Simulation summary

Formula; Space group; Functional; Long-wavelength refractive index; Optical permittivity ε_opt; Real refractive index (589 nm); Long-wavelength Δn; Double refraction for 589 nm light; Abbe number V_d
TlInGeF6; #156; r2SCAN shifted to the HSE06 gap; 1.75; 3.08; 1.80; 0.023; 0.025; 26